Computed values

crystal & symmetry & functional & result \\
\hline
PbSb2Te4 & R-3m & r²SCAN+rVV10 & unit cell volume (hexagonal axes, Z = 3) 697.2 Å³ \\
titanium rhodium arsenide (TiRhAs) & Pnma, orthorhombic & r2SCAN meta-GGA & unit cell volume 179.3 Å³; number of formula units Z 4; volume per atom 14.94 Å³ \\
La$_{2}$Ir$_{2}$AlGa$_{2}$ intermetallic & Cm, monoclinic & r2SCAN meta-GGA & unit cell volume (14 atoms) 290.9 Å³; volume per atom 20.78 Å³ \\
Pt$_{2}$Pd$_{2}$Zn intermetallic & C2/m, monoclinic & HSE06 hybrid DFT & unit cell volume (10 atoms) 147.7 Å³ \\
Na$_{5}$BrCl$_{4}$ & I4/m, tetragonal & DFT (PBE) & unit cell volume (20 atoms) 480.4 Å³ \\
Ni3Ti-type ZrPd$_{3}$ & - & r²SCAN+SOC & unit cell volume 255.9 Å³; number of formula units Z 4 \\
Mg$_{2}$Ag$_{5}$Cd intermetallic & P4/mmm, tetragonal & r²SCAN+rVV10 & unit cell volume 141.0 Å³; number of formula units Z 1 \\
Ti2Pt2PbSi & P-4m2 & HSE06 hybrid DFT & unit cell volume 110.9 Å³; number of formula units Z 1 \\